Computed values

At the DFT (r2SCAN) level, tetragonal LuY2Cu (P4/mmm) shows an electron-phonon resistivity at 300 K of 95.4 μΩ·cm.